Calculated properties

Pm-3m BaNbO3(110)/F-43m SiGe(110) interface by r2SCAN+rVV10 (remark: this method failed a lab check: work of separation) -> interfacial work of separation 1.80 J/m^2
AuMoTi2 (Fm-3m), neutral Ti monovacancy (VTi), 32-atom host supercell, chemical potentials taken from the elemental phases by DFT-HSE06 (remark: doubtful: it includes the strain energy of another functional's geometry) -> ΔE_f 2.8 eV
LaP (P6_3/mmc) by DFT-r2SCAN -> ΔE_f -1.8 eV atom⁻¹ [experiment: LaP (NaCl type, Fm-3m): formation enthalpy -72.2 kcal/mol]
TaRe3S5Te3 (Pm) by r2SCAN+D3(BJ) -> mass per unit volume 8.572 g/cm^3, mean nearest-neighbour (NN) spacing 2.466 Å, lattice parameter a 5.770 Å, cell parameter along the b axis 3.236 Å, unit-cell edge length c 13.34 Å, conventional unit cell angle β 93.68 °
GdAlO3 perovskite (Pnma) by DFT-r2SCAN -> ΔE_f -3.6 eV atom⁻¹ [experiment: formation enthalpy -1785 kJ/mol (perovskite, 298 K)]
spinel Mg2GeO4, temperature: 300, mass of: Ge, mass: 28.1 by Boltzmann equation in the hybrid HSE06, with Ge's mass set to 28.1 -> wave-like tunneling fraction of κ_L at 300 K from the HSE06 Boltzmann transport equation with one element's atomic mass altered 2.53 %, relative contribution of four-phonon processes to the scattering of heat-carrying modes at 300 K, from the HSE06 Boltzmann transport equation with the atomic mass of one element modified 3.9 %, phonon mean free path at 50% cumulative lattice thermal conductivity at 300 K (BTE, HSE06, one element's mass changed) 69.8 nm, a-axis lattice thermal conductivity at 300 K (BTE, HSE06, atomic mass of one element modified) 38.50 W/(m·K), b-axis lattice thermal conductivity κ_lat at 300 K with mass substitution on one element (HSE06, phonon BTE) 38.50 W/(m·K), c-axis lattice thermal conductivity κ_l at T = 300 K from Boltzmann transport with the HSE06 hybrid functional and a modified mass for one element 38.50 W/(m·K)
Sb_Si at the rough SiO2/Si(001) interface, 1.69 x 10^14 cm^-2 by DFT-HSE06 (remark: an idealized interface; this method failed its lab check) -> solute segregation energy ΔE_seg referenced to a bulk-like site in Si -0.05 eV
HgAg2GeTe4 (I-42m) by r2SCAN+rVV10 -> real part of the dielectric constant at a wavelength of 633 nm 7.0, imaginary part of the dielectric function at 633 nm 6.4
ordered Hg0.375Zn0.625S (Pm), neutral Hg antisite on the Zn site (HgZn) (site 2 of 5), calculated in a cell of 32 atoms by DFT-r2SCAN -> mean outward relaxation of the nearest neighbours around the defect 0.161 Å, maximum displacement of a host atom from its unrelaxed position 0.201 Å
MoSb (P4/nmm) by r2SCAN+rVV10 -> average Bader charge of Mo 0.12 e, average Bader charge of Sb -0.12 e
BaSeF (C2/m) by r2SCAN+rVV10 -> stiffness coefficient c46 -4.2 GPa
Zn3PtRh2 (P-3m1) by DFT-r2SCAN -> ΔE_f -0.5 eV atom⁻¹
YSbSe3 (Pnma) by a fit to the RPA's screening (on r2SCAN's bands) -> screening parameter μ 1.23 Å⁻¹
BeMg2SiB2C2 (P3m1), spin-orbit: if heavy by phonons alone in r2SCAN, at 300 K -> electron-phonon resistivity ρ_e-ph at T = 300 K 54.01 uOhm cm, r2SCAN electron mean free path at 300 K, including any spin-orbit correction 10.4 nm
Ca2Pd2Ga3 (C2/m) by DFT-r2SCAN (remark: metallic, and in good metals electrons carry most of the heat) -> B/G 2.09, compressional wave velocity 4.38 km s⁻¹, sound velocity v_T (shear mode) 2.37 km s⁻¹, Debye sound velocity v_D 2.65 km s⁻¹, θ_Debye 290 K, lower limit of lattice thermal conductivity 0.69 W/(m·K)
GaZn2Co5B2 (P4/mbm) by DFT-r2SCAN -> DOS at E_F 0.39 per eV per atom
ZrVCu (Imma), on the lattice of ZrVIr by DFT-HSE06 (remark: doubtful: the cells may be in different spin or electronic states, so their differences needn't come from the stated change) -> N(E) within ~0.2 eV of E_F 0.514 states/eV per atom
Ni2HfMg (P4/mmm) by DFT-r2SCAN -> Mg-site V_zz -0.65 ×10²¹ V/m², EFG asymmetry parameter η at the Mg site 0.00, Mg quadrupolar coupling constant C_Q (absolute value) 3.13 MHz, highest-frequency Mg NQR line 0.939 MHz, Hf-site V_zz 3.51 ×10²¹ V/m², EFG asymmetry parameter η at the Hf site 0.00
Ba2La3Sn4 (P21/c) by DFT-r2SCAN -> net spin moment μ_S from a spin-orbit calculation 0.93 μB per formula unit
RuBaAs (P4/nmm) by r2SCAN+rVV10 -> σ_abs/V for a small spherical nanoparticle in water at λ = 400–700 nm 19 μm²/μm³, σ_abs/V for a small spherical nanoparticle in water at λ = 700–1350 nm 7.5 μm²/μm³
Bi2PdTi4 (I4/mcm) by DFT-r2SCAN -> Bi 6p PDOS per atom integrated over occupied states 3.8, E_F-referenced center of mass of the occupied Bi 6p partial DOS -3.12 eV
Ga4PtRhSr2 (Amm2) by DFT-r2SCAN -> width of the energy range where the principal components of Re ε differ in sign 0.00 eV, absorptive part ε_2 of the interband dielectric function averaged from 800 to 2500 nm 32
Al2Te5 (C2/m), Te monovacancy (VTe), most favourable growth environment for this defect, position 4i, (x, y, z) = (0.41, 0, 0.12) by r2SCAN+rVV10 with HSE06 band edges (remark: further charges may be stable) -> defect formation energy ΔH_D,q (q = 0, E_F = E_V) 1.20 eV, defect formation energy ΔH_D,q (q = -1, E_F = E_V) 2.08 eV, defect formation energy ΔH_D,q (q = -2, E_F = E_V) 3.07 eV
CsBe2HP2O8 (P-1) by DFT-r2SCAN -> CBM effective mass 0.52 m_0
Rh2TeO6 (P4_2/mnm) by r2SCAN + spin-orbit coupling (remark: The undoped crystal's own electrons and holes change the coefficient by 10 μV/K or more up to 10²⁰ per cm³ at 300 K, up to 10²¹ at 600 K and up to 10²¹ at 900 K, and the second set's often at heavier doping and lower temperature too. Those values, of which some even have their sign reversed, hang on the gap, and on giving electrons and holes the same relaxation time. r2SCAN usually makes a gap too narrow. HSE06 gives these bands a gap of 1.50 eV) -> intrinsic Seebeck coefficient along the a axis at 300 K -209 uV/K, intrinsic Seebeck coefficient along the a axis at 600 K -162 uV/K, intrinsic Seebeck coefficient along the a axis at 900 K -146 uV/K, intrinsic Seebeck coefficient along the c axis at 300 K 52 uV/K, intrinsic Seebeck coefficient along the c axis at 600 K -43 uV/K, intrinsic Seebeck coefficient along the c axis at 900 K -78 uV/K
GaZnAg2Ca4 (R-3m) by DFT-r2SCAN -> shear modulus 25.0 GPa, modulus of elasticity 62.1 GPa, Poisson's ratio ν 0.24, mass per unit volume 4.30 g/cm^3, bulk modulus (K) 40.4 GPa, universal anisotropic index 0.44
RhTa5 (Cmmm), uniaxially strained by +3% along [100], zero transverse strain by BEEF-vdW -> total energy per atom referenced to zero strain 12.71 meV per atom, σ_uniaxial (tensile > 0) 7.761 GPa
AgC12N2H8Cl (C2) by r2SCAN+rVV10 -> stiffness coefficient c46 -2.6 GPa
PtCa2As2 (C2/m) by DFT-PBEsol (remark: without LO-TO splitting) -> ω_max(Γ) 264 cm^-1
Fe4CaRaO7 (Cc) by r2SCAN+U -> shear modulus 34 GPa, modulus of elasticity 91 GPa
PuB12 (Fm-3m), +3% uniaxial strain along [001] by DFT (LDA) -> total magnetic moment per atom 0.3 μB/atom
Cs4PI (C2/m) by DFT-PBEsol (remark: doubtful: it relaxed to a cell whose proportions differ from the given one's by over 8%) -> V/N 54 Å³ per atom